Simulation summary

Ni3Cu3Zn2B (space group P-62m) by DFT-r2SCAN => ⟨ε2^inter⟩ (800–2500 nm) 20
Sc4MgZnGa2 (space group R-3m) by DFT-r2SCAN => ⟨ε2^inter⟩ (800–2500 nm) 21
Au7Zn2Ga2 (space group C2/m) by DFT-r2SCAN => ⟨ε2^inter⟩ (800–2500 nm) 54
Ba2ZnGa3Al4 (space group P-4m2) by DFT-r2SCAN => ⟨ε2^inter⟩ (800–2500 nm) 29
Ti2Pd3Cu4 (space group C2/m) by DFT-r2SCAN => ⟨ε2^inter⟩ (800–2500 nm) 30
Ca2NiGe2 (space group C2/m) by DFT-r2SCAN => ⟨ε2^inter⟩ (800–2500 nm) 15
CaPdAlGe2 (space group I-4m2) by DFT-r2SCAN => ⟨ε2^inter⟩ (800–2500 nm) 13
Pt6InBi (space group P4/mmm) by DFT-r2SCAN => ⟨ε2^inter⟩ (800–2500 nm) 28
Ba2PdCu3 (space group Fmmm) by DFT-r2SCAN => ⟨ε2^inter⟩ (800–2500 nm) 18
Ca5YSe6 (space group C2/m) by r2SCAN+rVV10 => ⟨ε2^inter⟩ (800–2500 nm) 0.10
Mg7In2Ga (space group P3m1) by DFT-r2SCAN => ⟨ε2^inter⟩ (800–2500 nm) 16
ScRhSn (space group P63/mmc) by DFT-r2SCAN => ⟨ε2^inter⟩ (800–2500 nm) 15
Fe2Si3 (space group P-3m1) by DFT-r2SCAN => ⟨ε2^inter⟩ (800–2500 nm) 21
Ca2RhCu3 (space group R-3m) by DFT-r2SCAN => ⟨ε2^inter⟩ (800–2500 nm) 38
Fe2WAl (space group P4/mmm) by DFT-r2SCAN => ⟨ε2^inter⟩ (800–2500 nm) 37
Hf4AlC2 (space group Cmcm) by DFT-r2SCAN => ⟨ε2^inter⟩ (800–2500 nm) 22
Sr2Pt5Cu5 (space group Pmmm) by DFT-r2SCAN => ⟨ε2^inter⟩ (800–2500 nm) 24
Ti6FeSb2 (space group P-62m) by DFT-r2SCAN => ⟨ε2^inter⟩ (800–2500 nm) 36
SrSi (space group Cmcm) by DFT-r2SCAN => ⟨ε2^inter⟩ (800–2500 nm) 7.4
SrCaIrAl (space group R3m) by r2SCAN+rVV10 => ⟨ε2^inter⟩ (800–2500 nm) 27
BaRh2B2 (space group I4/mmm) by DFT-r2SCAN => ⟨ε2^inter⟩ (800–2500 nm) 13
Mo3CrB4 (space group Amm2) by DFT-r2SCAN => ⟨ε2^inter⟩ (800–2500 nm) 53
Ta2Ru5GaB2 (space group P4/mbm) by DFT-r2SCAN => ⟨ε2^inter⟩ (800–2500 nm) 16
Ca8RhSn2 (space group C2/m) by DFT-r2SCAN => ⟨ε2^inter⟩ (800–2500 nm) 20